calcium lanthanum silver telluride CaLaAgTe3 (P21/m, monoclinic) by r²SCAN+rVV10 => one-dimensional r.m.s. amplitude of vibration of silver atoms at 298 K 0.137 Å, one-dimensional r.m.s. amplitude of vibration of calcium atoms at 298 K 0.110 Å, one-dimensional r.m.s. amplitude of vibration of lanthanum atoms at 298 K 0.100 Å, one-dimensional r.m.s. amplitude of vibration of tellurium atoms at 298 K 0.106 Å
barium strontium iodide Ba2SrI6 (P-62m, hexagonal) by r²SCAN+rVV10 => one-dimensional r.m.s. amplitude of vibration of barium atoms at 298 K 0.132 Å, one-dimensional r.m.s. amplitude of vibration of strontium atoms at 298 K 0.153 Å, one-dimensional r.m.s. amplitude of vibration of iodine atoms at 298 K 0.141 Å
calcium tin oxide CaSnO3 (R-3, rhombohedral) by r2SCAN meta-GGA => one-dimensional r.m.s. amplitude of vibration of calcium atoms at 298 K 0.078 Å, one-dimensional r.m.s. amplitude of vibration of tin atoms at 298 K 0.061 Å, one-dimensional r.m.s. amplitude of vibration of oxygen atoms at 298 K 0.080 Å
lanthanum copper rhodium oxide La2CuRhO6 (R-3, rhombohedral) by r2SCAN meta-GGA => one-dimensional r.m.s. amplitude of vibration of lanthanum atoms at 298 K 0.079 Å, one-dimensional r.m.s. amplitude of vibration of copper atoms at 298 K 0.065 Å, one-dimensional r.m.s. amplitude of vibration of rhodium atoms at 298 K 0.060 Å, one-dimensional r.m.s. amplitude of vibration of oxygen atoms at 298 K 0.100 Å
scandium gallium oxide Sc3Ga5O12 (Ia-3d, cubic) by r2SCAN meta-GGA => one-dimensional r.m.s. amplitude of vibration of scandium atoms at 298 K 0.075 Å, one-dimensional r.m.s. amplitude of vibration of gallium atoms at 298 K 0.063 Å, one-dimensional r.m.s. amplitude of vibration of oxygen atoms at 298 K 0.077 Å
CsCaN3O6 (R3, rhombohedral) by r2SCAN meta-GGA => one-dimensional r.m.s. amplitude of vibration of cesium atoms at 298 K 0.144 Å, one-dimensional r.m.s. amplitude of vibration of calcium atoms at 298 K 0.114 Å, one-dimensional r.m.s. amplitude of vibration of nitrogen atoms at 298 K 0.148 Å, one-dimensional r.m.s. amplitude of vibration of oxygen atoms at 298 K 0.166 Å
ZnMg2SeS2 (Cmc21, orthorhombic) by r2SCAN meta-GGA => one-dimensional r.m.s. amplitude of vibration of magnesium atoms at 298 K 0.113 Å, one-dimensional r.m.s. amplitude of vibration of zinc atoms at 298 K 0.113 Å, one-dimensional r.m.s. amplitude of vibration of selenium atoms at 298 K 0.102 Å, one-dimensional r.m.s. amplitude of vibration of sulfur atoms at 298 K 0.103 Å
LiInS2 (Pna21) by r2SCAN meta-GGA => one-dimensional r.m.s. amplitude of vibration of lithium atoms at 298 K 0.146 Å, one-dimensional r.m.s. amplitude of vibration of indium atoms at 298 K 0.113 Å, one-dimensional r.m.s. amplitude of vibration of sulfur atoms at 298 K 0.116 Å
anti-bixbyite Mg3N2 by r2SCAN meta-GGA => one-dimensional r.m.s. amplitude of vibration of magnesium atoms at 298 K 0.070 Å, one-dimensional r.m.s. amplitude of vibration of nitrogen atoms at 298 K 0.068 Å
rorisite (CaClF) (P4/nmm) by r2SCAN meta-GGA => one-dimensional r.m.s. amplitude of vibration of calcium atoms at 298 K 0.096 Å, one-dimensional r.m.s. amplitude of vibration of chlorine atoms at 298 K 0.107 Å, one-dimensional r.m.s. amplitude of vibration of fluorine atoms at 298 K 0.098 Å
SrNi2P2O8 (P-1, triclinic) by r²SCAN+U => one-dimensional r.m.s. amplitude of vibration of strontium atoms at 298 K 0.088 Å, one-dimensional r.m.s. amplitude of vibration of nickel atoms at 298 K 0.082 Å, one-dimensional r.m.s. amplitude of vibration of phosphorus atoms at 298 K 0.069 Å, one-dimensional r.m.s. amplitude of vibration of oxygen atoms at 298 K 0.090 Å
monoclinic Dy2O3 (C2/m) by r2SCAN meta-GGA => one-dimensional r.m.s. amplitude of vibration of dysprosium atoms at 298 K 0.067 Å, one-dimensional r.m.s. amplitude of vibration of oxygen atoms at 298 K 0.082 Å
BaAl2S4 (P4/nbm) by r²SCAN+rVV10 => one-dimensional r.m.s. amplitude of vibration of barium atoms at 298 K 0.114 Å, one-dimensional r.m.s. amplitude of vibration of aluminum atoms at 298 K 0.099 Å, one-dimensional r.m.s. amplitude of vibration of sulfur atoms at 298 K 0.105 Å
skutterudite Ru4LaAs12 by r2SCAN meta-GGA => one-dimensional r.m.s. amplitude of vibration of lanthanum atoms at 298 K 0.105 Å, one-dimensional r.m.s. amplitude of vibration of ruthenium atoms at 298 K 0.056 Å, one-dimensional r.m.s. amplitude of vibration of arsenic atoms at 298 K 0.065 Å
Cu13Ge3WS16 (P-43n, cubic) by r2SCAN meta-GGA => one-dimensional r.m.s. amplitude of vibration of copper atoms at 298 K 0.116 Å, one-dimensional r.m.s. amplitude of vibration of germanium atoms at 298 K 0.085 Å, one-dimensional r.m.s. amplitude of vibration of tungsten atoms at 298 K 0.071 Å, one-dimensional r.m.s. amplitude of vibration of sulfur atoms at 298 K 0.091 Å
elpasolite BiNaCs2F6 (Fm-3m, cubic) by r2SCAN meta-GGA => one-dimensional r.m.s. amplitude of vibration of cesium atoms at 298 K 0.137 Å, one-dimensional r.m.s. amplitude of vibration of sodium atoms at 298 K 0.116 Å, one-dimensional r.m.s. amplitude of vibration of bismuth atoms at 298 K 0.099 Å, one-dimensional r.m.s. amplitude of vibration of fluorine atoms at 298 K 0.171 Å